{"formula": "film of face-centered cubic Al(100) on tetragonal ThOTe(001)", "xc": "r2SCAN+rVV10", "shortest distance across [Å]": 2.97, "interface dipole [eV]": -0.377}
{"formula": "hexagonal HfFe6Ge6", "sg": "#191", "xc": "r²SCAN", "interband ε2 (0.5 eV)": 71, "interband ε2 (0.75 eV)": 51, "interband ε2 (1 eV)": 44, "interband ε2 (1.25 eV)": 32, "interband ε2 (1.5 eV)": 25, "interband ε2 (2 eV)": 25}